First-principles data

Q: What does DFT-PBEsol give for MgCu2Ga2S5 in Cm?
A: The unit cell volume (20 atoms) is 381.5 Å³ and the volume per atom is 19.08 Å³.

Q: What does DFT (r2SCAN) give for Ni2HgAl3 in R-3m?
A: The unit cell volume (hexagonal axes, 18 atoms) is 274.3 Å³.